Simulation summary

Compound, Space group, Theory, max. abs. magnetic moment per Co atom (within atomic spheres) [μ_B], max. abs. magnetic moment per Cr atom (within atomic spheres) [μ_B]
CoCrGaO4, P4_122, HSE06, 2.62, 2.46